First-principles data

formula  space group  case  functional  remark  surface energy [J/m²]
NaLi3S2  P-3m1  (0001) surface  DFT (r2SCAN)  -  0.42
Cd1 Cu2 Se1 Sn1 Te3 (100)  Cm  -  DFT (r2SCAN)  may be polar  0.37